Computed values

With the learned potential PET-OMATPES, at its own relaxed structure and not DFT's, we obtain for Cr2SiBi [C2/m, monoclinic] a volume V after geometry optimisation with a machine-learned force field of 18.17 Å³ per atom, a formation energy from a machine learning potential at its own optimized geometries of -0.140 eV per atom and a ML-potential decomposition energy (negative if stable, all structures relaxed with the same potential) of 110 meV/atom.

With the learned potential PET-OMATPES, at its own relaxed structure and not DFT's, we obtain for MgPdV2O6 [C2/m, monoclinic] a volume V after geometry optimisation with a machine-learned force field of 12.55 Å³ per atom, a formation energy from a machine learning potential at its own optimized geometries of -2.298 eV per atom and a ML-potential decomposition energy (negative if stable, all structures relaxed with the same potential) of 48 meV/atom.

Calculations on Zn3CrN3 [P63/mmc, hexagonal] with the learned potential PET-OMATPES, at its own relaxed structure and not DFT's yield a volume V after geometry optimisation with a machine-learned force field of 10.86 Å³ per atom, a formation energy from a machine learning potential at its own optimized geometries of -0.175 eV per atom and a ML-potential decomposition energy (negative if stable, all structures relaxed with the same potential) of 119 meV/atom.

With the learned potential PET-MAD, at its own relaxed structure and not DFT's, we obtain for Sc2Rh [I4/mcm] a volume V after geometry optimisation with a machine-learned force field of 19.79 Å³ per atom, a formation energy from a machine learning potential at its own optimized geometries of -0.734 eV per atom and a ML-potential decomposition energy (negative if stable, all structures relaxed with the same potential) of 16 meV/atom.